[r2SCAN] BaSrCdAs2 (barium strontium cadmium arsenide) [Cmc2_1]: volume of the unit cell = 612.8 Å³, number of atoms in the cell = 20